[r2SCAN meta-GGA] AlBa8 [I4/mmm, no. 139]: plasma frequency = 1.48 eV, root-mean-square Fermi velocity = 2.27 ×10⁵ m/s, ħω_p,min = 1.41 eV, maximum plasma frequency = 1.62 eV
[r2SCAN meta-GGA] Zr8Hf [P6/mmm, no. 191]: plasma frequency = 3.78 eV, root-mean-square Fermi velocity = 4.03 ×10⁵ m/s, ρ_0 × λ = 14.8 ×10⁻¹⁶ Ω m², ħω_p,min = 3.72 eV, maximum plasma frequency = 3.90 eV, resistivity × MFP along the best axis = 14.8 ×10⁻¹⁶ Ω m²
[r2SCAN meta-GGA] CaPd6Au6 [Immm]: plasma frequency = 4.61 eV, root-mean-square Fermi velocity = 5.64 ×10⁵ m/s, ρ_0 × λ = 14.4 ×10⁻¹⁶ Ω m², ħω_p,min = 4.48 eV, maximum plasma frequency = 4.70 eV, resistivity × MFP along the best axis = 13.1 ×10⁻¹⁶ Ω m²
[r2SCAN meta-GGA] MnMgAs [P4/nmm, no. 129]: plasma frequency = 1.55 eV, root-mean-square Fermi velocity = 1.81 ×10⁵ m/s, ρ_0 × λ = 42.9 ×10⁻¹⁶ Ω m², ħω_p,min = 1.53 eV, maximum plasma frequency = 1.57 eV, resistivity × MFP along the best axis = 40.8 ×10⁻¹⁶ Ω m²
[r2SCAN meta-GGA] GaPdHf [P-62m, no. 189]: plasma frequency = 2.88 eV, root-mean-square Fermi velocity = 4.63 ×10⁵ m/s, ρ_0 × λ = 27.8 ×10⁻¹⁶ Ω m², ħω_p,min = 0.86 eV, maximum plasma frequency = 4.83 eV, resistivity × MFP along the best axis = 9.83 ×10⁻¹⁶ Ω m²
[r2SCAN meta-GGA] Al3Dy2Ge4 [Cmce, no. 64]: plasma frequency = 3.61 eV, root-mean-square Fermi velocity = 6.54 ×10⁵ m/s, ρ_0 × λ = 28.0 ×10⁻¹⁶ Ω m², ħω_p,min = 1.82 eV, maximum plasma frequency = 5.13 eV, resistivity × MFP along the best axis = 17.2 ×10⁻¹⁶ Ω m²
[r2SCAN meta-GGA] Zr4Cu3Zn [P4/mmm]: plasma frequency = 3.15 eV, root-mean-square Fermi velocity = 3.52 ×10⁵ m/s, ρ_0 × λ = 19.1 ×10⁻¹⁶ Ω m², ħω_p,min = 3.10 eV, maximum plasma frequency = 3.23 eV, resistivity × MFP along the best axis = 18.2 ×10⁻¹⁶ Ω m²
[r2SCAN meta-GGA] PdPt6Cu5 [P2/m]: plasma frequency = 4.97 eV, root-mean-square Fermi velocity = 3.86 ×10⁵ m/s, ρ_0 × λ = 9.07 ×10⁻¹⁶ Ω m², ħω_p,min = 4.06 eV, maximum plasma frequency = 5.64 eV, resistivity × MFP along the best axis = 7.37 ×10⁻¹⁶ Ω m²